Computed values

compound  space group  theory  result
Ni3Pt6InSn2Sb6  No. 189  DFT (r2SCAN)  cell volume V (36 atoms) 697.0 Å³
Mo-Pt-Cu compound MoPt3Cu2  No. 123  optB88-vdW  cell volume V 86.61 Å³; number of formula units Z 1
Y4N2STe2  No. 12  PET-MAD-S 1.6 (machine-learned potential)  cell volume V 436.1 Å³; number of atoms in the cell 18
RbCoRe2O8 (rubidium cobalt rhenium oxide)  No. 164  PBE+U  cell volume V (Z = 1) 225.5 Å³; volume per atom 18.79 Å³
B4 magnesia  -  PET-OMat-S (machine-learned potential)  cell volume V 48.83 Å³; number of atoms in the cell 4
Na2ScGaSe4 (sodium scandium gallium selenide)  No. 10  hybrid DFT (HSE06)  cell volume V (16 atoms) 380.5 Å³; volume per atom 23.78 Å³
tetragonal TlInSe2  I4/mcm  vdW-DF-cx  cell volume V 436.6 Å³; number of formula units Z 4
Ta-In compound Ta3In  No. 223  DFT (PBEsol)  cell volume V (8 atoms) 145.7 Å³